Computed values

DFT (r2SCAN) predicts that BaRhIrAs2 in I-4m2 has an electric field gradient (EFG) V_zz at barium nuclei of -8.17 ×10²¹ V/m², an EFG asymmetry (Ba) of 0.00, an unsigned quadrupole coupling constant (QCC) of Ba of 46.6 MHz, a highest NQR transition frequency for Ba of 23.3 MHz and an EFG asymmetry (Rh) of 0.00.
DFT (r2SCAN) predicts that Sr3Al3Ge2SbO14 in P321 has a phononic thermal conductivity κ_ph parallel to the crystallographic a axis at 300 K from the BTE at the r2SCAN level of 2.05 W/mK, a lattice contribution to the thermal conductivity along b at 300 K (Boltzmann transport, r2SCAN meta-GGA) of 2.05 W/mK, a c-axis lattice thermal conductivity at 300 K from the Boltzmann transport equation with r2SCAN of 3.06 W/mK, a phonon mean free path at 50% cumulative lattice thermal conductivity at 300 K (BTE, r2SCAN) of 14.2 nm, a κ_L (avg., isotopically pure, 300 K, r2SCAN-BTE) of 2.41 W/mK and a r2SCAN BTE 4ph share of heat-carrying phonon scattering at T = 300 K of 15.0 %.
DFT (r2SCAN) gives Mg2MnCdS2Te2 in Cm a directional harmonic mean hole mass ⟨1/m_h*⟩⁻¹ of 0.482 m_0, a maximum local spin moment of 4.418 μ_B and a ΔE_mix vs. Pmc21 MgCdSTe and Pmc21 MgMnSTe of -2.163 meV/atom.
DFT-PBEsol gives Ag2CdSTe in P3m1 (using the Na2CdSTe cell parameters) an average nearest-neighbour interatomic distance of 2.692 angstrom and an average distance from the Ag site to its first coordination shell of 2.949 angstrom.